Simulation summary

## Ca₂PbTe₃ (Immm, #71)
r2SCAN+rVV10 results
cell volume: 394.7 Å³
number of atoms in the cell: 12

## Sr₂Au₃Al (Pmm2, #25)
PET-OMAD-S (machine-learned potential) results
unit cell volume: 148.1 Å³
number of atoms in the cell: 6

## K₃Cu₂AuAs₂ (C2/m, #12)
r2SCAN+rVV10 results
volume of the unit cell: 393.1 Å³
number of atoms in the cell: 16

## TaCo₂Rh (P4/mmm, #123)
DFT (r2SCAN) results
conventional cell volume: 51.80 Å³
number of atoms in the cell: 4

## Cr₄Al₂₃ (P6₃/mmc, #194)
SevenNet-0 (machine-learned potential) results
volume of the conventional unit cell (Z = 2): 846.6 Å³
volume per atom: 15.68 Å³

## LaPdAl (Pnma, #62)
DFT (r2SCAN) results
unit cell volume: 263.5 Å³
number of formula units Z: 4

## HfZr₂C₂ (C2/m, #12)
optB88-vdW results
cell volume: 155.2 Å³
number of formula units Z: 2

## cubic TiS₂
GFN1-xTB (tight binding) results
cell volume (48 atoms): 900.6 Å³